Compound; Symmetry; Case; Theory; Isomer shift (IS) at the Ir site relative to Ir metal [mm/s]
TiFe2Ir; P4/mmm; 193Ir Mössbauer spectrum; DFT (r2SCAN); 1.43
CoIr; Pnma; 193Ir nuclear gamma resonance (NGR) spectrum; DFT (r2SCAN); 0.64